Calculated properties

r²SCAN run on Zr3Fe (space group C2/m) finished: mean-field ordering temperature = 476 K, paramagnetic Curie–Weiss temperature = 256 K, width of the magnon spectrum = 315 meV, maximum magnon velocity v_max = 71 km s⁻¹
r²SCAN run on Sc3FeAu2 (space group P4/mmm) finished: Néel temperature = 810 K, mean-field ordering temperature = 1160 K, paramagnetic Curie–Weiss temperature = 1020 K
r²SCAN run on Na4CdNiO3 (space group P4/mmm, No. 123) finished: magnetization M = 0.00 Bohr magnetons per atom
r²SCAN run on Ga4AlBAs4Sb2 (space group Cm) finished: volume = 22.9 Å3/atom
r²SCAN run on Pd2Ag5Au2 (space group P-1, No. 2) finished: density of states at the Fermi energy including spin-orbit interaction = 0.28 per eV per atom
r2SCAN+U run on Cs2ZnCoO4 (space group Fddd, No. 70) finished: volume = 20.8 Å3/atom
r2SCAN+rVV10 run on CuAu2GeP2 (space group Cmmm) finished: magnetization M = 0.00 Bohr magnetons per atom
r2SCAN+SOC run on GeAsTe3 (space group P-31m, No. 162), n-type conduction (remark: The undoped crystal's own electrons and holes change the coefficient by 10 μV/K or more up to 10¹⁸ per cm³ at 600 K and up to 10¹⁹ at 900 K, and the second set's often at heavier doping and lower temperature too. Those values hang on the gap, and on giving electrons and holes the same relaxation time. r2SCAN usually makes a gap too narrow. HSE06 gives these bands a gap of 0.53 eV) finished: maximum power factor divided by relaxation time at 300 K = 9.8 ×10¹⁰ W/(m K² s), maximum power factor divided by relaxation time at 600 K = 28 ×10¹⁰ W/(m K² s), maximum power factor divided by relaxation time at 900 K = 46 ×10¹⁰ W/(m K² s)
r²SCAN run on LuVO4 (space group P2_1/c, No. 14), nonmagnetic calculation finished: E_form = -3.15 eV/atom
r2SCAN+rVV10 run on Sr3Al2P4 (space group Pnnm, No. 58) finished: E_hull = 29 meV per atom, cohesive energy Ec = 4.22 eV/atom, theoretical density = 3.25 g/cm³
r²SCAN run on Ti9O2N4 (space group P-3c1, No. 165) finished: magnetization M = 0.00 Bohr magnetons per atom
HSE06 run on CuAlTeS (space group Cc, No. 9), (1 1 -1) surface plane, terminated by Cu over S, from the bulk band edges finished: conduction band minimum below the vacuum level = 3.20 eV
r2SCAN with HSE06 band edges run on clinoenstatite-type MgGeO3, interstitial O, defect formation energy minimized over growth conditions (remark: further charges may be stable) finished: ΔHf (EF = E_VBM + Eg/2) = 3.65 eV
r2SCAN+rVV10 run on CrTeSe (space group P3m1, No. 156) finished: Cr spin moment magnitude (with SOC) = 2.75 μB, Te spin moment magnitude (with SOC) = 0.20 μB, Se spin moment magnitude (with SOC) = 0.19 μB, total spin mag. moment incl. SO coupling = 2.48 μB per formula unit
r2SCAN+rVV10 run on ScSnTe3 (space group P2_1/m, No. 11) finished: imaginary part of the interband dielectric function at 3 eV = 11, imaginary part of the interband dielectric function at 5 eV = 9.3
PET-OMat-S (machine-learned potential) run on CoPS (space group Pmn21) finished: volume = 13.6 Å3/atom